DFT results

r2SCAN meta-GGA predicts that a disordered solid solution of Ta0.5Au0.5 [Im-3m] (remark: The cell didn't keep the structure that is given, since it was strained by 19%, so its values are those of a distorted form) has a mean lengths of the given structures bonds (Ta–Ta) of 2.91 Å, a mean lengths of the given structures bonds (Ta–Au) of 2.90 Å and a mean lengths of the given structures bonds (Au–Au) of 2.93 Å.
r2SCAN meta-GGA predicts that a disordered solid solution of (La0.25Bi0.75)2Sn2O7 [Fd-3m] (remark: The cell didn't keep the structure that is given, since the atoms of one kind of site moved 0.29 Å together, so its values are those of a distorted form) has a mean lengths of the given structures bonds (La–O) of 2.56 Å and a mean lengths of the given structures bonds (Bi–O) of 2.59 Å.